Calculated properties

r2SCAN meta-GGA gives CrCo4Al5 [P4/mmm] an average Bader volume of Cr of 15.3 Å^3, an average Bader volume of Co of 18.3 Å^3 and an average Bader volume of Al of 6.4 Å^3. r2SCAN meta-GGA gives CaP₂S₆ [C2/c, no. 15] an average Bader volume of Ca of 14.4 Å^3, an average Bader volume of P of 10.5 Å^3 and an average Bader volume of S of 29.9 Å^3. r2SCAN meta-GGA gives ScAu₃ [I4/mmm, no. 139] an average Bader volume of Sc of 10.3 Å^3 and an average Bader volume of Au of 20.5 Å^3. r2SCAN+U gives Ba₁₀MnRu₄O₂₀ [I4/mmm, no. 139] an average Bader volume of Ba of 22.7 Å^3, an average Bader volume of Mn of 7.3 Å^3, an average Bader volume of Ru of 10.5 Å^3 and an average Bader volume of O of 12.9 Å^3.